DFT results

K2LiScBr6 (space group P4/mbm)
functional: LDA
volume: 27 Å³/atom

BaCaTe2 (space group R-3m), evaluated at temperature T = 600 K
functional: r²SCAN+rVV10
lattice thermal conductivity within one 100 nm grain (a): 1.7 W/(m K)
lattice thermal conductivity within one 100 nm grain (b): 1.7 W/(m K)
lattice thermal conductivity within one 100 nm grain (c): 1.9 W/(m K)

ScHfPd2 (space group Fm-3m)
functional: r²SCAN
unscreened plasma energy of free electrons: 6.20 eV
lowest plasmon: 11.54 eV
plasmonic quality −ε1/ε2 at 633 nm: 0.87
sunlight absorbed by an opaque piece: 37 %
daylight through a 10 nm film: 56 %
mean interband ε2 from 800 to 2500 nm: 13

Ag2SiAs2 (space group I-42d)
functional: r²SCAN
shear modulus: 27.6 GPa
Young's modulus: 74.2 GPa
Poisson ratio: 0.34
density: 6.35 g/cm³
hydrostatic bulk modulus: 77.7 GPa
universal anisotropy index: 0.50

Sr2AgOsO6 (space group P-1)
functional: r²SCAN
calculated band gap with spin-orbit coupling: 0.00 eV

Pd4Ag2ZnHg (space group P4/mmm)
functional: PET-MAD-S 1.6 (machine-learned potential)
shear modulus (Hill average): 35.71 GPa
Young's modulus (Hill average): 97.78 GPa
elastic constant C11: 162.9 GPa
elastic constant C12: 85.58 GPa
elastic constant C13: 119.8 GPa
elastic constant C33: 147.9 GPa

PtS6Cl2 (space group P-1)
functional: r²SCAN+rVV10
volume: 23 Å³/atom

Co2PaUO8 (space group I-4m2)
functional: r²SCAN+U shifted to the HSE06 gap
calculated onset above band gap: 0.42 eV
onset of direct absorption at 10 per μm: 3.16 eV
direct absorption at 589 nm: 0.00 per μm
efficiency of an ideal solar cell 0.5 μm thick by direct absorption: 9.4 %

NaLi2Rh3O6 (space group C2/m)
functional: HSE
calculated band gap: 3.2 eV

Sr4SnTe5 (space group I4/mmm), negative charge carriers (e⁻)
functional: r²SCAN+SOC
remark: The undoped crystal's own electrons and holes change the coefficient by 10 μV/K or more up to 10¹⁸ per cm³ at 900 K, and the second set's often at heavier doping and lower temperature too. Those values hang on the gap, and on giving electrons and holes the same relaxation time. r2SCAN usually makes a gap too narrow. HSE06 gives these bands a gap of 1.07 eV
Seebeck coefficient at 600 K (doping 1e+18 per cm³): -493 μV/K
Seebeck coefficient at 600 K (doping 1e+19 per cm³): -299 μV/K
Seebeck coefficient at 600 K (doping 1e+20 per cm³): -146 μV/K
Seebeck coefficient at 600 K (doping 1e+21 per cm³): -58 μV/K

alumina (Al2O3) (space group P2/c)
functional: r²SCAN
electrons per atom (filled shells, Al 3p): 0.7
band centre from the valence band top (filled shells, Al 3p): -4.48 eV
electrons per atom (filled shells, O 2p): 5.2
band centre from the valence band top (filled shells, O 2p): -3.37 eV

Cu2AsPO7 (space group Cm)
functional: r²SCAN and HSE06
elastic constant (C11): 97.4 GPa
elastic constant (C12): 46.1 GPa
elastic constant (C13): 74.1 GPa
elastic constant (C22): 251 GPa
elastic constant (C23): 128 GPa
elastic constant (C33): 215 GPa

Sr2Au3Ga (space group Fmmm)
functional: r²SCAN
field gradient Vzz (Ga): 11.4 ×10²¹ V/m²
field gradient's asymmetry (Ga): 0.11
quadrupole coupling size (Ga): 47.1 MHz
highest NQR line (Ga): 23.6 MHz

CaRu2GaP (space group I4mm)
functional: r²SCAN
bulk modulus: 114 GPa

La4Ir2Se (space group R-3m), 193Ir Mössbauer spectrum
functional: r²SCAN+rVV10
isomer shift against Ir metal (Ir): 3.73 mm/s

BaSrCa2Pt (space group P4/mmm)
functional: r²SCAN
electrons per atom (filled shells, Ba 5p): 6.0
band centre from the Fermi level (filled shells, Ba 5p): -13.95 eV
electrons per atom (filled shells, Pt 5d): 9.6
band centre from the Fermi level (filled shells, Pt 5d): -3.03 eV

Au4Al (space group P213)
functional: r²SCAN
plasma energy: 3.7 eV
root mean square Fermi speed: 0.52 ×10⁶ m/s
states of both spins at Fermi level: 0.34 per eV per atom
electron phonon coupling lambda: 0.64
transport electron phonon coupling: 0.66
phonon energy below which half of the transport coupling lies: 6.1 meV

C6H5Cu2N5 (space group P21/c), N monovacancy (VN), 4e (0.36, 0.67, 0.88)
functional: HSE
transition level above valence band (0/-1): 2.23 eV
transition level below conduction band (0/-1): 0.77 eV

Fd-3m Si (110)/Fd-3m Ge (110), lattice match 3
functional: r²SCAN+rVV10
valence offset (film less substrate): -0.86 eV
lab value: the interface of Si with Ge: valence band offset 0.74 eV (in size, Ge grown on Si, not strain-free)

Mg8Zn (space group I4/mmm)
functional: r²SCAN
resistivity times mean free path along worst axis: 9.62 ×10⁻¹⁶ Ω m²

Nb2P4O15 (space group P21), P 2p level, reference: CoP, in space group 62
functional: r²SCAN
binding energy from the valence band top: 131.48 eV
binding energy shift: 1.98 eV
initial state part of the shift: -0.78 eV
screening part of the shift: 2.76 eV

YGaO3 (space group C2/c)
functional: r²SCAN
gap slope with pressure: 58.8 meV/GPa
calculated gap slope with log volume: -6.78 eV
calculated least direct gap slope with log volume: -7.19 eV
hydrostatic bulk modulus: 115 GPa

La5Ni5Cu2 (space group C2/m)
functional: r²SCAN
colour CIELAB (L*): 79
colour CIELAB (a*): 1
colour CIELAB (b*): 0.00
colour CIELAB (C*): 1

CuBSe2 (space group Pna21), Pm atom occupying a Cu lattice site (PmCu)
functional: r²SCAN with HSE06 band edges
zero phonon line (electron capture at charge +2): 1.44 eV
relaxation energy (electron capture at charge +2): 0.42 eV
mean phonon energy (electron capture at charge +2): 13 meV
lower bound on the Huang Rhys factor (electron capture at charge +2): 31.5
classical barrier to nonradiative capture (electron capture at charge +2): 0.61 eV
emission peak if radiative (electron capture at charge +2): 1.02 eV